Boltzmann transport at a constant relaxation time (r2SCAN's bands fitted to HSE06's, with spin-orbit coupling) predicts that Bi2 La1 Pd2 Sc1 (R3m) (temperature: 300, bands: hse06, doping: 20) has a thermopower at 300 K for hole doping of 10²⁰ cm⁻³ within the constant scattering time approximation of 63 μV K⁻¹, a transport effective mass of holes for p = 10²⁰ cm⁻³ at 300 K of 0.33 m₀, a Fermi surface complexity factor at 300 K for a hole concentration of 10²⁰ cm⁻³ of 1.7, a (S²σ)_max for hole doping (CRTA, τ = 10 fs, T = 300 K) of 4.3 μW/(cm K²), a doping-optimized p-type power factor along the most favorable axis at 300 K for a 10 fs scattering time of 4.9 μW/(cm K²) and a p-type PF_best/PF_worst at 300 K and the optimal doping for the best axis of 1.2.